Calculated properties

CaMgLuWO$_{6}$ [Cm, monoclinic] | SevenNet-0 (machine-learned potential) (remark: without LO-TO splitting) | top optical phonon 775 cm⁻¹